Simulation summary

compound; symmetry; method; result
AgCu2Sn; R-3m, No. 166; r²SCAN; "conventional cell volume (hexagonal axes) 379.5 Å³; number of atoms in the cell 24"
ScAlZr12N16; P4/mmm, No. 123; r²SCAN; "conventional cell volume 369.9 Å³; number of atoms in the cell 30"
Ga4SbAs2P; P-42m; GGA-PBE; conventional cell volume (8 atoms) 196.0 Å³
Mg2Cd; Fm-3m, No. 225; r²SCAN; "conventional cell volume 300.2 Å³; number of atoms in the cell 12"
VFe2Pt9; P4/mmm, No. 123; GGA-PBEsol; "conventional cell volume (Z = 1) 172.8 Å³; volume per atom 14.40 Å³"
ScGaN2; R-3m, No. 166; revPBE; "conventional cell volume (hexagonal axes) 130.6 Å³; number of atoms in the cell 12"
MgTa2O6; P42/mnm; GGA-PBE; "conventional cell volume 210.9 Å³; number of formula units Z 2"
Sn9Pb3O16; C222, No. 21; r²SCAN; conventional cell volume (56 atoms) 987.3 Å³